{"formula": "PaNi", "sg": "Cmcm, No. 63", "xc": "DFT-r2SCAN", "volume per atom [Å3/atom]": 18.3}
{"formula": "RbLiTl₂Se₂", "sg": "Pmc2₁, No. 26", "xc": "r2SCAN+rVV10", "E_f [eV atom⁻¹]": -0.87}
{"formula": "BiNi₂Te₂", "sg": "R-3m, No. 166", "xc": "r2SCAN+rVV10", "width of the photon-energy range with hyperbolic dispersion [eV]": 0.00, "avg. Im ε_inter for λ from 800 to 2500 nm": 41}
{"formula": "CsFeCr2O8", "sg": "C2/m", "xc": "r2SCAN+U", "minimum chromium–oxygen bond distance d_min [Å]": 1.60, "minimum iron–oxygen bond distance d_min [Å]": 1.99, "minimum cesium–oxygen bond distance d_min [Å]": 3.15}
{"formula": "Ti₅Bi₂", "sg": "C2/m, No. 12", "xc": "DFT-r2SCAN", "⟨q_Bader⟩(Ti) [e]": 0.53, "⟨q_Bader⟩(Bi) [e]": -1.34}
{"formula": "C2/m Ga2O3(100) on Pnma NdBO3(011)", "xc": "r2SCAN+rVV10", "ideal work of separation [J m-2]": 0.963, "minimum interfacial distance [Å]": 1.92, "interfacial dipole shift [eV]": 1.33}
{"formula": "Zr2Au6Al", "sg": "C2/m", "xc": "DFT-r2SCAN", "ratio of absorption cross-section to particle volume for a small sphere suspended in water at wavelengths of 400 to 700 nm [μm²/μm³]": 13, "ratio of absorption cross-section to particle volume for a small sphere suspended in water at wavelengths of 700 to 1350 nm [μm²/μm³]": 4.9}
{"formula": "GdIrSi₃", "sg": "I4mm, No. 107", "xc": "DFT-r2SCAN", "gadolinium electric field gradient (V_zz) [×10²¹ V/m²]": 4.20, "(V_xx − V_yy)/V_zz at the Gd site": 0.00, "absolute value of eQV_zz/h at the gadolinium nucleus [MHz]": 129, "highest nuclear quadrupole resonance frequency of gadolinium [MHz]": 64.5}